Calculated properties

Q: What does r2SCAN+rVV10 give for TlSbO₂ (space group C2/c) (T = 300 K)?
A: The κ_lat (a axis) is 2.5 W/m·K, the κph ∥ b is 0.94 W/m·K and the κph ∥ c is 3.5 W/m·K.

Task: estimate the r2SCAN result for Ca₂YW₂O₈(AsO₄) (space group I4₁/a) (T = 300 K).
Answer: κ_lat 2.2 W/m·K, isotopically pure lattice thermal conductivity 2.2 W/m·K, lattice thermal conductivity at a grain size of 100 nm 1.9 W/m·K, lattice component of thermal diffusivity 0.89 mm²/s, isochoric volumetric heat capacity 2.46 MJ/(m³ K) and anharmonic phonon linewidth as a percentage of phonon frequency (weighted by heat capacity) 2.4

Task: estimate the r2SCAN+rVV10 result for Ba4In2Te2Se5 (space group P4/mbm) (at 600 K).
Answer: κ_lat (a axis) 0.55 W/m·K, κph ∥ b 0.55 W/m·K and κph ∥ c 0.55 W/m·K

Task: estimate the r2SCAN+rVV10 result for RbKCa₂Sb₂ (space group P4mm) (T = 300 K).
Answer: κ_lat (a axis) 1.5 W/m·K, κph ∥ b 1.5 W/m·K and κph ∥ c 0.76 W/m·K

Task: estimate the r2SCAN result for KLa2TaO6 (space group C2/m) (at 600 K).
Answer: κ_lat (a axis) 2.2 W/m·K, κph ∥ b 2.5 W/m·K and κph ∥ c 1.8 W/m·K

Q: What does r2SCAN give for Nb₂Ru₃Ge₂ (space group R3m) (T = 300 K)?
A: The κ_lat (a axis) is 14 W/m·K, the κph ∥ b is 14 W/m·K and the κph ∥ c is 12 W/m·K.

Task: estimate the r2SCAN+rVV10 result for Cd3BeTe4 (space group P-43m) (at 300 K).
Answer: κ_lat 4.5 W/m·K, isotopically pure lattice thermal conductivity 4.6 W/m·K, lattice thermal conductivity at a grain size of 100 nm 2.5 W/m·K, lattice component of thermal diffusivity 3.6 mm²/s, isochoric volumetric heat capacity 1.26 MJ/(m³ K) and anharmonic phonon linewidth as a percentage of phonon frequency (weighted by heat capacity) 1.2

Task: estimate the r2SCAN+rVV10 result for Zn4Te3Se (space group P-43m) (at 600 K).
Answer: κ_lat 5.8 W/m·K, isotopically pure lattice thermal conductivity 5.9 W/m·K, lattice thermal conductivity at a grain size of 100 nm 3.2 W/m·K, lattice component of thermal diffusivity 3.8 mm²/s, isochoric volumetric heat capacity 1.54 MJ/(m³ K) and anharmonic phonon linewidth as a percentage of phonon frequency (weighted by heat capacity) 2.8

Q: What does r2SCAN give for double perovskite NaNd₂IrO₆ (T = 600 K)?
A: The κ_lat (a axis) is 1.6 W/m·K, the κph ∥ b is 1.9 W/m·K and the κph ∥ c is 1.6 W/m·K.

Q: What does r2SCAN give for SrAgF₄ (space group I4/mcm) (T = 300 K)?
A: The κ_lat (a axis) is 3.0 W/m·K, the κph ∥ b is 3.0 W/m·K and the κph ∥ c is 3.9 W/m·K.

Task: estimate the r2SCAN result for ZnSnP2 (space group P-4m2) (at 600 K).
Answer: κ_lat (a axis) 22 W/m·K, κph ∥ b 22 W/m·K and κph ∥ c 19 W/m·K

Q: What does r2SCAN+U give for CoAl4B2O10 (space group P21/c) (at 300 K)?
A: The κ_lat is 12 W/m·K, the isotopically pure lattice thermal conductivity is 12 W/m·K, the lattice thermal conductivity at a grain size of 100 nm is 7.7 W/m·K, the lattice component of thermal diffusivity is 4.1 mm²/s, the isochoric volumetric heat capacity is 2.98 MJ/(m³ K) and the anharmonic phonon linewidth as a percentage of phonon frequency (weighted by heat capacity) is 0.99.